Computed values

[r2SCAN+rVV10] Ti3VTe6 in R-3: E_above_hull = 4 meV per atom, cohesive energy E_c = 4.29 eV atom⁻¹, DOS(E_F) = 0.35 per eV per atom, unrenormalized Sommerfeld coefficient γ_0 = 8.1 mJ/(mol K²), density = 6.28 g/cm³, DFT+SOC formation energy = -0.811 eV atom⁻¹
[r²SCAN] tetragonal Al2GaCa5 in I4/mcm, tetragonal: E_above_hull = 46 meV per atom, cohesive energy E_c = 2.82 eV atom⁻¹, DOS(E_F) = 0.63 per eV per atom, unrenormalized Sommerfeld coefficient γ_0 = 11.92 mJ/(mol K²), density = 2.21 g/cm³
[r²SCAN] orthorhombic iron monostannide (FeSn) in Pmma, orthorhombic: E_above_hull = 151 meV per atom, cohesive energy E_c = 3.81 eV atom⁻¹, DOS(E_F) = 0.49 per eV per atom, unrenormalized Sommerfeld coefficient γ_0 = 2.30 mJ/(mol K²), density = 7.84 g/cm³, DFT+SOC formation energy = 0.154 eV atom⁻¹
[r²SCAN] tetragonal Ga4Cu9Sr in I4/mcm, tetragonal: E_above_hull = 0.0 meV per atom, cohesive energy E_c = 3.65 eV atom⁻¹, DOS(E_F) = 0.42 per eV per atom, unrenormalized Sommerfeld coefficient γ_0 = 13.9 mJ/(mol K²), density = 7.74 g/cm³
[r2SCAN+rVV10] tetragonal U2Ag2BaS7 in I4/mmm, tetragonal: E_above_hull = 25 meV per atom, cohesive energy E_c = 4.88 eV atom⁻¹, DOS(E_F) = 0.14 per eV per atom, unrenormalized Sommerfeld coefficient γ_0 = 4.0 mJ/(mol K²), density = 6.20 g/cm³, DFT+SOC formation energy = -1.381 eV atom⁻¹
[r²SCAN] tetragonal AgPd2Ti in P4/mmm, tetragonal: E_above_hull = 61 meV per atom, cohesive energy E_c = 4.36 eV atom⁻¹, DOS(E_F) = 0.57 per eV per atom, unrenormalized Sommerfeld coefficient γ_0 = 5.36 mJ/(mol K²), density = 9.75 g/cm³
[r²SCAN] orthorhombic Au6Sr5 in Cmmm, orthorhombic: E_above_hull = 2 meV per atom, cohesive energy E_c = 3.50 eV atom⁻¹, DOS(E_F) = 0.41 per eV per atom, unrenormalized Sommerfeld coefficient γ_0 = 10.6 mJ/(mol K²), density = 8.54 g/cm³, DFT+SOC formation energy = -0.807 eV atom⁻¹
[r²SCAN] Pd2AgAl in P4/mmm: E_above_hull = 2 meV per atom, cohesive energy E_c = 4.29 eV atom⁻¹, DOS(E_F) = 0.28 per eV per atom, unrenormalized Sommerfeld coefficient γ_0 = 2.68 mJ/(mol K²), density = 9.59 g/cm³
[r²SCAN] hexagonal InIrSc in P-62m, hexagonal: E_above_hull = 50 meV per atom, cohesive energy E_c = 5.25 eV atom⁻¹, DOS(E_F) = 0.60 per eV per atom, unrenormalized Sommerfeld coefficient γ_0 = 4.26 mJ/(mol K²), density = 10.47 g/cm³, DFT+SOC formation energy = -0.726 eV atom⁻¹
[r²SCAN] monoclinic Mo8Nb2Hf in C2/m, monoclinic: E_above_hull = 39 meV per atom, cohesive energy E_c = 5.91 eV atom⁻¹, DOS(E_F) = 0.49 per eV per atom, unrenormalized Sommerfeld coefficient γ_0 = 12.9 mJ/(mol K²), density = 10.41 g/cm³, DFT+SOC formation energy = -0.072 eV atom⁻¹
[r²SCAN] monoclinic Cu3Ca3Ge in C2/m, monoclinic: E_above_hull = 121 meV per atom, cohesive energy E_c = 3.37 eV atom⁻¹, DOS(E_F) = 0.45 per eV per atom, unrenormalized Sommerfeld coefficient γ_0 = 7.49 mJ/(mol K²), density = 4.17 g/cm³
[r²SCAN] orthorhombic In3La7N2 in Cmmm, orthorhombic: E_above_hull = 39 meV per atom, cohesive energy E_c = 4.63 eV atom⁻¹, DOS(E_F) = 0.71 per eV per atom, unrenormalized Sommerfeld coefficient γ_0 = 20.0 mJ/(mol K²), density = 6.74 g/cm³
[r²SCAN] SrCuCrSe3 in Cmcm: E_above_hull = 65 meV per atom, cohesive energy E_c = 3.93 eV atom⁻¹, DOS(E_F) = 0.05 per eV per atom, unrenormalized Sommerfeld coefficient γ_0 = 0.78 mJ/(mol K²), density = 5.71 g/cm³
[r²SCAN] tetragonal AuLa4 in I4/m, tetragonal: E_above_hull = 32 meV per atom, cohesive energy E_c = 4.18 eV atom⁻¹, DOS(E_F) = 1.08 per eV per atom, unrenormalized Sommerfeld coefficient γ_0 = 12.75 mJ/(mol K²), density = 7.35 g/cm³, DFT+SOC formation energy = -0.354 eV atom⁻¹
[r²SCAN] hexagonal Ga5Sr5Si in P-6m2, hexagonal: E_above_hull = 76 meV per atom, cohesive energy E_c = 3.00 eV atom⁻¹, DOS(E_F) = 0.34 per eV per atom, unrenormalized Sommerfeld coefficient γ_0 = 8.9 mJ/(mol K²), density = 4.63 g/cm³
[r²SCAN] monoclinic Nb3Hf2Si4 in P2_1/c, monoclinic: E_above_hull = 0.0 meV per atom, cohesive energy E_c = 6.50 eV atom⁻¹, DOS(E_F) = 0.32 per eV per atom, unrenormalized Sommerfeld coefficient γ_0 = 6.75 mJ/(mol K²), density = 8.41 g/cm³, DFT+SOC formation energy = -0.863 eV atom⁻¹